First-principles data

- Nd4Si2O7Se3 [I41/amd, no. 141]: DFT (r2SCAN) hole mass (in the ab plane) 1.3 m_e, hole mass (along c) 0.91 m_e
- Li2HfB2O6 [P-3, no. 147]: r2SCAN+rVV10 hole mass (in the ab plane) 2.3 m_e
- TiScLi2O4 [Imm2, no. 44]: r2SCAN+U hole mass (along b) 9.6 m_e, hole mass (along c) 10 m_e, hole mass (along a) 44 m_e
- WTiZn2O6 [R3, no. 146]: r2SCAN+U hole mass (in the ab plane) 1.9 m_e, hole mass (along c) 7.5 m_e